{"formula": "Cd2Zn", "sg": "C2/m", "case": "in the Au2Zn lattice", "xc": "HSE06 hybrid DFT", "density of states within about 0.2 eV of the Fermi level [states/eV per atom]": 0.258, "mean Fermi velocity [10⁵ m/s]": 14.18}
{"formula": "Sn(110) (I41/amd)/MoTe2(0001) (P63/mmc) interface", "xc": "r²SCAN+rVV10", "shortest distance across [Å]": 3.64, "interface dipole [eV]": -0.03}
{"formula": "CaSnO3", "sg": "R-3", "case": "T/K = 600", "xc": "r2SCAN meta-GGA", "cubic forces at classical thermal displacements percent of harmonic": 21, "four phonon percent of heat carrying phonons scattering": 6, "tunnelling percent of conductivity": 8}
{"formula": "MnCr2VTe6", "sg": "R3", "xc": "r²SCAN+rVV10", "electrons per atom (filled shells, Te 5s)": 1.8, "band centre from the Fermi level (filled shells, Te 5s) [eV]": -11.37, "electrons per atom (filled shells, Te 5p)": 4.5, "band centre from the Fermi level (filled shells, Te 5p) [eV]": -2.99}
{"formula": "Zn2Si2P3Sb", "sg": "C2", "case": "in the Cd2Si2P3Sb lattice", "xc": "r²SCAN0", "theoretical band gap [eV]": 2.20}
{"formula": "La2Ir4Ga3Ge", "sg": "P-4m2", "xc": "r2SCAN meta-GGA", "formation energy [eV per atom]": -0.82}
{"formula": "Mg2SnPbS2Se2", "sg": "Cm", "case": "+2% [001] uniaxial strain, lateral dimensions fixed", "xc": "r2SCAN meta-GGA", "theoretical smallest direct gap [eV]": 1.750}
{"formula": "Li2CeBr6", "sg": "P-31c", "xc": "r²SCAN+rVV10", "field gradient Vzz (Ce) [×10²¹ V/m²]": 3.48, "field gradient's asymmetry (Ce)": 0.00, "field gradient Vzz (Br) [×10²¹ V/m²]": 5.35, "field gradient's asymmetry (Br)": 0.23, "quadrupole coupling size (Br) [MHz]": 39.9, "highest NQR line (Br) [MHz]": 20.1}